Calculated properties

In4Al3NAs6 in R3m was studied in PET-OMAD-S+D3(BJ) (machine-learned potential), where its conventional cell volume (hexagonal axes) equals 976.7 Å³, its number of formula units Z equals 3 and its volume per atom equals 23.26 Å³.
Within DFT (PBEsol), Cu2Tl2SiGeSe8 in C2 is found to have a volume of the unit cell of 709.0 Å³ and a number of formula units Z of 2.
Within CHGNet 0.3.0+D3(BJ) (machine-learned potential), ScB3N4 in P-43m is found to have a conventional cell volume (8 atoms) of 62.72 Å³ and a volume per atom of 7.840 Å³.
Within DFT (PBEsol), Ag2PS4 in I-42m is found to have a volume of the conventional unit cell (Z = 2) of 320.7 Å³.
Within DFT (PBEsol), NiAu2InBi in P3m1 is found to have a unit-cell volume (Z = 2) of 222.0 Å³.
TiIrAl5 in P4/mmm was studied in OFR2, where its volume of the conventional unit cell (7 atoms) equals 112.0 Å³.
Fe2AsO5 in Imma was studied in CHGNet 0.3.0 (machine-learned potential), where its volume of the unit cell (Z = 4) equals 409.3 Å³ and its volume per atom equals 12.79 Å³.
Within DFT (r2SCAN), Ti2Co5Al in I41/amd is found to have a unit cell volume (Z = 4) of 393.0 Å³.
ScPd in Cmmm was studied in SCAN, where its unit-cell volume (Z = 2) equals 70.48 Å³.
Na4O(N3)2 in Cmce was studied in DFT (r2SCAN), where its cell volume equals 643.3 Å³ and its number of atoms in the cell equals 44.
Within SOGGA11, Zr3TiC2Ga2 in P3m1 is found to have a unit cell volume of 133.2 Å³ and a number of formula units Z of 1.
BaPtSi3 in I4mm was studied in PET-MAD-S 1.6 (machine-learned potential), where its unit cell volume equals 197.3 Å³ and its number of formula units Z equals 2.
Within rev-vdW-DF2, tetradymite-type Bi2Te2Se in R-3m is found to have a conventional cell volume (hexagonal axes) of 497.4 Å³ and a number of atoms in the cell of 15.
Within r²SCAN+U, LaBiMn2O6 in Cc is found to have a volume of the conventional unit cell of 485.2 Å³ and a number of formula units Z of 4.
Within PET-OMAD-S (machine-learned potential), delafossite CuRhO2 in R-3m is found to have a unit cell volume (hexagonal axes) of 138.1 Å³ and a number of formula units Z of 3.
Within r²SCAN+rVV10, La4SiTe2S in P2/m is found to have a unit cell volume (8 atoms) of 246.2 Å³.